First-principles data

Nb₆CrRu in I4/mmm / DFT-r2SCAN / D(E_F) 0.62 per eV per atom
ScRhPtCu in F-43m / DFT-r2SCAN / D(E_F) 0.49 per eV per atom
YbNiC₂ in Amm2 / DFT-r2SCAN / D(E_F) 1.19 per eV per atom
Zr₆N₅ in C2/m / DFT-r2SCAN / D(E_F) 0.38 per eV per atom